Crystal; Symmetry; System; Functional; Remark; Result
Pt6SbAsTe2; R3m, no. 160; -; GGA-PBEsol; -; "phonon contribution to the resistivity at T = 300 K along the best-conducting axis, including spin-orbit effects 18.55 micro-ohm cm; electrical resistivity anisotropy ratio (max/min) including spin-orbit coupling 5.07; electrical resistivity due to phonon scattering at 77 K in the Ziman approximation, with spin-orbit interaction 5.32 micro-ohm cm; temperature coefficient of the phonon-limited resistivity at 300 K with spin-orbit coupling 0.345 % per K; τ_Drude (300 K, SOC) 11.0 fs; PBEsol plasma energy including spin-orbit coupling 4.19 eV"
Be2SSe; P-4m2, no. 115; -; r2SCAN meta-GGA; -; lowest q = 0 optical phonon frequency ν_opt (minus sign if imaginary) 192.6 1/cm
Hf2TaSn2Se10; C2/m, no. 12; free-standing 2D crystal, 2 layers; rVV10; doubtful: the cells may differ in a second way, such as a distortion that only some of them made, so their differences needn't come from the stated change; cleaving energy 0.38 J/m2
SrCuSbOSe2; P21/m; -; r2SCAN+rVV10; -; magnetic moment per atom 0.00 μB per atom
HgZn3Se4; P-43m, no. 215; -; DFT-LDA; -; "shear modulus 25 GPa; modulus of elasticity 68 GPa"
CaAlO(BO3); Ccc2; -; r2SCAN meta-GGA; -; "electron polaron coupling constant α 2.65; polaron binding energy for electrons 178 meV; effective mass of the electron polaron 0.91 mₑ; αh 13.6; average energy of the polar longitudinal-optic modes 65 meV"
AgSn2As3; Cc, no. 9; -; HSE06+SOC; -; "S (undoped, third-best conducting axis, 300 K) -67 μV/K; S (undoped, third-best conducting axis, 600 K) -122 μV/K; S (undoped, third-best conducting axis, 900 K) -82 μV/K"
CuTa2O6; C2/m, no. 12; -; r2SCAN+U; -; "size of the Ta NMR quadrupolar coupling CQ 1389 MHz; max. NQR freq. (Ta) 273 MHz"
RbTcF6; Fm-3m, no. 225; +2% biaxial strain in the (110) plane; r2SCAN meta-GGA; without LO-TO splitting; maximum zone-center phonon frequency (no LO-TO splitting) 668 1/cm
GaVO4; Cmmm, no. 65; on the lattice of GaTaO4; DFT-LDA; -; theoretical energy band gap 0.28 eV
LaBiSb; Cmcm, no. 63; -; r2SCAN+rVV10; -; "real permittivity ε′ at 633 nm 5.3; ε″(633 nm) 18"
Ti3TaC; Pm-3m, no. 221; -; TM; -; cell volume per atom 14.9 A^3/atom
h-TiAl2; -; substitutional Mo impurity at the Al site (MoAl) (site 1 of 3), 1 in 24; r2SCAN+rVV10; -; mean density of states in a window of roughly ±0.4 eV centred on EF 0.484 states/eV per atom
La2IrPd; Fm-3m, no. 225; substitutional Ni impurity at the Ir site (NiIr), 1 in 8; PBEsol+DMFT; -; "largest long-lived d-shell local moment in the paramagnetic state 0.136 μB; largest instantaneous d-shell magnetic moment 1.011 μB"
Sn2SSe3; P1, no. 1; substitutional As impurity at the Se site (AsSe) (site 5 of 6), 1 in 12; HSE06+D3(BJ); -; theoretical HOMO-LUMO gap 0.000 eV
Bi5Sb3C6H12Te10Cl4; P1, no. 1; -; HSE06 hybrid DFT; -; theoretical Eg^dir 1.01 eV
CsGd2Cu3S5; Cmcm, no. 63; -; r2SCAN meta-GGA; -; "electric field gradient Vzz at Cs 10.0 ×10²¹ V/m²; electric field gradient asymmetry η at the cesium nucleus 0.66; size of the Cs NMR quadrupolar coupling CQ 0.832 MHz; max. NQR freq. (Cs) 0.170 MHz; electric field gradient Vzz at Gd -3.35 ×10²¹ V/m²; electric field gradient asymmetry η at the gadolinium nucleus 0.95"
YIrIn5; P4/mmm, no. 123; -; r2SCAN meta-GGA; -; maximum ρλ over the transport axes 27.4 ×10⁻¹⁶ Ω m²
SrScAsH2; Cmcm, no. 63; -; r2SCAN meta-GGA; -; "electric field gradient Vzz at Sr 0.40 ×10²¹ V/m²; electric field gradient asymmetry η at the strontium nucleus 0.12; size of the Sr NMR quadrupolar coupling CQ 2.95 MHz; max. NQR freq. (Sr) 0.491 MHz; electric field gradient Vzz at Sc -0.46 ×10²¹ V/m²; electric field gradient asymmetry η at the scandium nucleus 0.09"
CdSb; Pbca, no. 61; -; revPBE+D3; -; "elastic stiffness c33 73.0 GPa; elastic stiffness c44 10.0 GPa; elastic stiffness c66 19.4 GPa"
In2SiF6; P-3m1, no. 164; -; r2SCAN+SOC; -; "spin splitting of the valence band 0.00 meV; spin-splitting parameter α of the valence band 0.00 eV Å; spin-orbit-induced spin splitting in the conduction band 0.00 meV; spin-splitting coefficient αCB 0.00 eV Å"
CaLiScIn; F-43m; on the lattice of CaMgScIn; PET-OMAD-S (machine-learned potential); -; lowest q = 0 optical phonon frequency ν_opt (minus sign if imaginary) 118.5 1/cm
Cu2Au2Ag; C2/c; -; LDA (VWN); -; mean density of states in a window of roughly ±0.2 eV centred on EF 0.275 states/eV per atom
NiPdZn4; C2/m, no. 12; -; r2SCAN meta-GGA; -; "ħω_p (intraband, unscreened) 7.36 eV; minimum unscreened ħω_p over polarizations 5.91 eV; lowest plasmon frequency 13.63 eV; plasmonic quality factor −ε1/ε2 at 633 nm 0.48; opaque-surface solar absorptance α_sol 30 %; luminous transmittance of a 10 nm thick film 31 %"
Mg2IrZn6; P4_2/mnm, no. 136; -; r2SCAN meta-GGA; -; "imaginary part of the interband dielectric function at 3 eV 16; imaginary part of the interband dielectric function at 5 eV 5.2"
Pb3Zn2Te5; Cm; -; GGA-PBEsol; -; "volumetric mass density 7.238 g/cm^3; mean nearest-neighbour (NN) spacing 2.771 Å; unit cell dimension a 16.16 Å; unit cell dimension b 4.442 Å; c lattice constant 11.29 Å; lattice parameter β (conventional cell) 128.1 °"
SrPtGe; P2_13, no. 198; dilute limit of P doping; r2SCAN meta-GGA; it replaces Ge; "dissolution energy at saturation -0.02 eV; ΔV on adding the solute -7.6 Å³ per solute atom"
Co3Ni12Al; P4/mmm; -; r2SCAN meta-GGA; -; formation energy per atom -0.09 eV atom⁻¹
VCo2Ge; Fm-3m, no. 225; -; PBEsol+SOC; -; "mean density of states in a window of roughly ±0.2 eV centred on EF 1.212 states/eV per atom; maximum atom-resolved spin moment 0.976 μB; largest orbital moment magnitude on any atom 0.026 μB"
Ti2MnSi2; P4/mbm, no. 127; -; r2SCAN meta-GGA; -; "slope of ln(magnetic moment) vs. ln(volume) 1.58; bulk modulus (K) 134 GPa"
Hf2TiNi4As4; Pm, no. 6; -; r2SCAN meta-GGA; -; theoretical Eg^SOC 0.00 eV
V2CoBeB6; Amm2; -; r2SCAN meta-GGA; -; bulk modulus B0 271 GPa